Computed values

Co3Ni (P-6m2) | rSCAN | net spin moment: 1.47 μB/atom
Ta5Au (Cmmm) | r²SCAN | incompressibility: 208 GPa